crystal & symmetry & theory & crystallographic density D$_{x}$ [g/cm^3] & formation energy with respect to competing phases [meV per atom] & D(E$_{F}$) [per eV per atom] \\
\hline
NdTl & P4/mmm, no. 123 & PBE & 9.73 & 2 & 0.70 \\